{"compound": "L21 InMnPd2(110)", "system": "outermost layer InMnPd2, subsurface InMnPd2", "method": "r2SCAN meta-GGA", "surface energy [J/m2]": 1.2}
{"compound": "C12H10CdN2O8", "space_group": "P2/c", "system": "V_O defect, 4g site (0.25, 0.05, 0.2), chemical potentials set by the decomposition products", "method": "r2SCAN+rVV10 with HSE06 band edges", "remark": "Its formation energy is below zero at every Fermi level, so either the crystal takes up this defect in bulk, or a competing phase that would limit it isn't listed", "formation energy with Fermi level in mid gap [eV]": -1.61}
{"compound": "CuS2Sb", "space_group": "Pnma", "system": "at 3 GPa", "method": "r2SCAN meta-GGA", "onset of strong absorption (10 per μm) [eV]": 1.777, "reflectance at 589 nm [%]": 46.15, "refractive index at 589 nm": 4.754, "extinction coefficient at 589 nm": 1.485, "refractive index at 193 nm": 1.772, "extinction coefficient at 193 nm": 2.144}
{"compound": "GaS3Te4Y8", "space_group": "R-3m", "method": "r2SCAN+rVV10", "bulk modulus [GPa]": 75}
{"compound": "CuNi2S2Se", "space_group": "Cmc2_1", "method": "r2SCAN meta-GGA", "quadrupole coupling size (S) [MHz]": 4.27, "highest NQR line (S) [MHz]": 2.18}
{"compound": "CrFe2NPt", "space_group": "P4/mmm", "method": "r2SCAN meta-GGA", "electrons per atom (filled shells, N 2p)": 4.3, "band centre from the Fermi level (filled shells, N 2p) [eV]": -6.39}
{"compound": "Cs2PtP2", "space_group": "Cmcm", "method": "r2SCAN+rVV10", "energy above hull [meV/atom]": 0.0, "cohesive energy [eV/atom]": 3.64, "density [g/cm³]": 5.57, "formation energy with spin-orbit coupling [eV/atom]": -0.669}
{"compound": "NiZn3Zr2(10-10)", "space_group": "P6_3/mmc", "system": "13.2 Å thick film", "method": "AM05", "density of states within about 0.2 eV of the Fermi level [states/eV per atom]": 1.002}
{"compound": "LaIrPdGe2", "space_group": "P4/nmm", "method": "r2SCAN meta-GGA", "absorption of a small sphere in water (400 to 700 nm) [μm²/μm³]": 18, "absorption of a small sphere in water (700 to 1350 nm) [μm²/μm³]": 6.5}
{"compound": "BiIn2IrO8", "space_group": "Cmmm", "method": "r2SCAN meta-GGA", "mean on site force constant (Bi) [N/m]": 382, "mean on site force constant (In) [N/m]": 256, "mean on site force constant (Ir) [N/m]": 683, "mean on site force constant (O) [N/m]": 210}
{"compound": "BaHfOS2", "space_group": "P4/mmm", "method": "r2SCAN+SOC", "undoped conductivity over relaxation time (900 K) [×10¹⁸ per Ω m s]": 0.0010}
{"compound": "Ba2LuWO6", "space_group": "R-3m", "method": "r2SCAN+U", "electron effective mass [m_e]": 0.94}
{"compound": "Ag4Zn2Zr3", "space_group": "Cccm", "method": "r2SCAN meta-GGA", "field gradient Vzz (Zn) [×10²¹ V/m²]": 5.65, "field gradient's asymmetry (Zn)": 0.29, "quadrupole coupling size (Zn) [MHz]": 16.7, "highest NQR line (Zn) [MHz]": 4.92}
{"compound": "ordered Mg0.2Zn0.8S0.6Se0.4", "space_group": "R3m", "method": "DFT-LDA", "volume [Å³/atom]": 21}
{"compound": "CdCuO4Sn", "space_group": "Imma", "method": "r2SCAN shifted to the HSE06 gap", "theoretical onset above band gap [eV]": 0.60, "onset of direct absorption at 10 per μm [eV]": 3.35, "direct absorption at 589 nm [per μm]": 0.00, "efficiency of an ideal solar cell 0.5 μm thick by direct absorption [%]": 4.1}
{"compound": "Cu2S3Si", "space_group": "Cmc2_1", "method": "r2SCAN meta-GGA", "mean static permittivity": 9.6, "mean polar phonon [meV]": 51, "mean phonon [meV]": 30}